Compound, Symmetry, Functional, Remark, Result
Ag2CaSrCl6, "R3, no. 146", vdW-DF3-opt2, -, volume of the conventional unit cell (hexagonal axes) 788.5 Å³; number of formula units Z 3
CdCo3O4, "Pm, no. 6", GGA-PBEsol, not the ground state, volume of the conventional unit cell 95.67 Å³; number of atoms in the cell 8
Ti3Ag, "P4/nmm, no. 129", PET-OMAD-S (machine-learned potential), -, cell volume 132.9 Å³; number of atoms in the cell 8
Al2O2(CO3), "Pca2_1, no. 29", HSE06+D3, -, cell volume V 325.8 Å³; number of atoms in the cell 32
SrPd6Ga4, P-6m2, r2SCAN+rVV10, -, unit cell volume (11 atoms) 181.3 Å³
pseudowollastonite-type BaGeO3, C2/c, HSE06 hybrid DFT, -, unit cell volume (60 atoms) 1100 Å³
D024 HfPd3, -, r2SCAN meta-GGA, -, cell volume (Z = 4) 251.7 Å³
Fe5CoB2, I-4m2, r2SCAN meta-GGA, -, unit cell volume (Z = 4) 318.1 Å³
W2Ru3Al3, P-6m2, PET-OMat-S (machine-learned potential), -, cell volume 117.4 Å³; number of formula units Z 1
MnCuGe, "F-43m, no. 216", r2SCAN meta-GGA, -, unit-cell volume (Z = 4) 188.3 Å³
KMgAuSe2, "P2/c, no. 13", r2SCAN+D3(BJ)+SOC, -, volume of the unit cell 266.5 Å³; number of formula units Z 2; volume per atom 26.65 Å³
Ba8Mn8O21, Pm, r2SCAN+U, -, cell volume V 526.9 Å³; number of atoms in the cell 37; volume per atom 14.24 Å³
La5Al3Ti3O18, P-1, HSE06 hybrid DFT, -, unit-cell volume (Z = 2) 675.1 Å³; volume per atom 11.64 Å³
NaFeAs, "P4/nmm, no. 129", GGA-PBE, doubtful, volume of the unit cell 106.2 Å³; number of atoms in the cell 6
Pd2AuCu3, "P4/mmm, no. 123", r2SCAN meta-GGA, -, cell volume (6 atoms) 81.74 Å³; volume per atom 13.62 Å³
LiCa2NSe, "C2/m, no. 12", r2SCAN meta-GGA, -, volume of the unit cell 185.3 Å³; number of formula units Z 2
NbV4Rh, "F-43m, no. 216", DFT-LDA, -, unit-cell volume (24 atoms) 324.7 Å³; volume per atom 13.53 Å³
Zn2SnS4, "I-42m, no. 121", r2SCANh, -, cell volume V (Z = 2) 315.1 Å³; volume per atom 22.51 Å³
CdZnSe2, Pmc21, PET-MAD-S 1.6 (machine-learned potential), -, cell volume V 205.1 Å³; number of atoms in the cell 8
Mg2Cd2TeSe3, "C2, no. 5", HSEsol, -, conventional cell volume 454.1 Å³; number of formula units Z 2
K4NaNp3O12, "Im-3m, no. 229", r2SCAN meta-GGA, -, unit cell volume (40 atoms) 626.8 Å³
LiBiO2, "P2_1/m, no. 11", HSE06+D3, -, cell volume 114.5 Å³; number of formula units Z 2
TlS2, "I4/mcm, no. 140", r2SCAN+rVV10, -, cell volume V 283.2 Å³; number of formula units Z 4
Mg3MnH7, P63/mmc, r2SCAN meta-GGA, -, cell volume (22 atoms) 190.5 Å³